Computed values

crystal; symmetry; case; method; remark; result
HfVO4; P2/c; neutral oxygen vacancy defect (4-fold site), 24 atoms/cell; SCAN0; doubtful; calculated maximum bandgap in the neighbourhood of the Fermi energy 1.833 eV
MgS2O7; P-1; Sb substituting for Mg (site 1 of 2), 16.7% Sb; HSE06; -; "calculated maximum bandgap in the neighbourhood of the Fermi energy 3.063 eV; calculated energy gap between occupied and unoccupied states 2.384 eV; cell spin magnetic moment 1 Bohr magnetons; maximum local spin moment 0.299 Bohr magnetons"
Cd5Zn5S8Te2; P1; substitutional indium on the cadmium site (site 5 of 5), substitution level 1/10; HSE06; -; "calculated maximum bandgap in the neighbourhood of the Fermi energy 1.173 eV; calculated energy gap between occupied and unoccupied states 0.000 eV"
MgCd2SeTe2; Cm; -; r2SCAN; -; "calculated maximum bandgap in the neighbourhood of the Fermi energy 1.515 eV; calculated energy gap between occupied and unoccupied states 1.515 eV"